Simulation summary

C3H6S4 (P2_1/c, #14) by r²SCAN+rVV10 => E_hull 104 meV atom⁻¹, cohesive energy per atom 3.85 eV/atom, D_calc 1.81 g/cm3
Cu2MgTiS4 (I-42m, #121) by DFT-r2SCAN => E_hull 45 meV atom⁻¹, cohesive energy per atom 4.32 eV/atom, D_calc 3.47 g/cm3